Calculated properties

According to r²SCAN+rVV10, RbNaYCl5 (C2/c, #15) has a me* (DOS) of 3.3 m_e, an electron effective density of states (Nc) at 300 K of 1.5e+20 cm⁻³, a ΔE to next CB of 0.14 eV, a mh* of 6.5 m_e, a density-of-states mass md* for holes of 9.9 m_e and an effective density of states at the valence band edge at 300 K of 7.8e+20 cm⁻³.
At the r²SCAN level, Sr3In2Ge3O12 (Ia-3d, #230) shows a me* (DOS) of 0.34 m_e, an electron effective density of states (Nc) at 300 K of 4.9e+18 cm⁻³, a ΔE to next CB of 2.09 eV, a mh* of 12 m_e, a density-of-states mass md* for holes of 23 m_e and an effective density of states at the valence band edge at 300 K of 2.7e+21 cm⁻³.
At the r²SCAN level, Y2O2(SO4) (C2/c, #15) shows a me* (DOS) of 1.3 m_e, an electron effective density of states (Nc) at 300 K of 3.7e+19 cm⁻³, a ΔE to next CB of 0.54 eV, a mh* of 2.6 m_e, a density-of-states mass md* for holes of 13 m_e and an effective density of states at the valence band edge at 300 K of 1.1e+21 cm⁻³.
According to r²SCAN, BaTiGe3O9 (P-6c2, #188) has a me* (DOS) of 2.7 m_e, an electron effective density of states (Nc) at 300 K of 1.1e+20 cm⁻³, a ΔE to next CB of 0.04 eV, a mh* of 3.9 m_e, a density-of-states mass md* for holes of 8.5 m_e and an effective density of states at the valence band edge at 300 K of 6.2e+20 cm⁻³.
According to r²SCAN, La2Hf2O5S2 (I4/mmm, #139) has a me* (DOS) of 1.2 m_e, an electron effective density of states (Nc) at 300 K of 3.5e+19 cm⁻³, a ΔE to next CB of 0.67 eV, a mh* of 0.79 m_e, a density-of-states mass md* for holes of 2.8 m_e and an effective density of states at the valence band edge at 300 K of 1.2e+20 cm⁻³.
At the r²SCAN level, NaLaSiO4 (Pnma, #62) shows a me* (DOS) of 0.75 m_e, an electron effective density of states (Nc) at 300 K of 1.6e+19 cm⁻³, a ΔE to next CB of 0.35 eV, a mh* of 3.3 m_e, a density-of-states mass md* for holes of 5.4 m_e and an effective density of states at the valence band edge at 300 K of 3.1e+20 cm⁻³.
According to r²SCAN, NaLi3BaB6O12 (R-3) has a me* (DOS) of 0.64 m_e, an electron effective density of states (Nc) at 300 K of 1.3e+19 cm⁻³, a ΔE to next CB of 0.84 eV, a mh* of 6.8 m_e, a density-of-states mass md* for holes of 8.0 m_e and an effective density of states at the valence band edge at 300 K of 5.7e+20 cm⁻³.
According to r²SCAN+U, NaCo2FeF8 (Cmmm, #65) has a me* (DOS) of 25 m_e, an electron effective density of states (Nc) at 300 K of 3.1e+21 cm⁻³, an energy difference from the first conduction band to the next with the same spin of 0.00 eV, a mh* of 42 m_e, a density-of-states mass md* for holes of 22 m_e and an effective density of states at the valence band edge at 300 K of 2.5e+21 cm⁻³.